Simulation summary

compound	symmetry	system	theory	remark	result
Ge3C2	I-4m2	-	HISS	-	electronic DOS in a window of about ±0.4 eV centered on the Fermi energy 0.024 states/eV per atom
Ca2La2RhPt2	C2/m	-	r²SCAN	-	V_zz at the Rh nucleus -11.9 ×10²¹ V/m²; quadrupole asymmetry parameter for rhodium 0.18
MgSiAs2(001) on cubic CdS(100), fit 2	-	-	r2SCAN+rVV10 with HSE06 band edges	not checked against measurements	valence band discontinuity ΔE_v (positive if higher in MgSiAs2) 0.91 eV; conduction band discontinuity ΔE_c (positive if higher in MgSiAs2) 0.56 eV
LaMg4	Immm	-	r²SCAN	-	CIE 1976 lightness 88; a* coordinate in CIELAB color space 1; CIE b* 1; C*_ab 2
RbPuP2S7	P21/c	-	r²SCAN	-	formation energy per atom -1.02 eV atom⁻¹
SrCaHf2O6	Pmc21	-	GGA-PBEsol	-	frequency of the lowest Γ-point optical mode (negative values denote imaginary frequencies) 84.43 cm⁻¹; mean clamped-ion dielectric constant 4.476; polarization-averaged long-wavelength refractive index 2.116
Ga5Sn	Cmmm	-	r²SCAN	-	ε″ (interband, 3 eV) 6.0; ε″ (interband, 5 eV) 1.2
Ba3W2O9	R-3m	Ba vacancy, Wyckoff 6c, x = 0, y = 0, z = 0.21, in the chemical potential limit that most favors the defect	r2SCAN with HSE06 band edges	By its imaginary polar vibration the perfect crystal would distort at 0 K, and these numbers are for the undistorted form	formation energy at the VBM for charge state +1 2.75 eV; formation energy at the VBM for charge state -2 5.99 eV
CrPd8Au2	C2/m	-	r²SCAN	-	magnitude of the Cr spin magnetic moment with spin-orbit coupling 3.21 μ_B; magnitude of the Pd spin magnetic moment with spin-orbit coupling 0.12 μ_B; total m_s (with SOC) 2.56 μB per formula unit
NiHf3S6	R-3	-	r²SCAN	-	DOS at the Fermi level (SOC included) 0.30 per eV per atom; SOC-corrected cohesive energy 5.57 eV atom⁻¹
Mg2ZrRh2	Cmmm	-	r²SCAN	-	number of 4d electrons per zirconium atom in filled states 2.9; zirconium 4d band centre (filled states only, Fermi level at zero) -3.16 eV; number of 4d electrons per rhodium atom in filled states 8.6; rhodium 4d band centre (filled states only, Fermi level at zero) -2.83 eV
Ca3AsN	Pnma	-	HSE06 with spin–orbit coupling	-	undoped thermopower at 900 K with ∇T along b -234 μV/K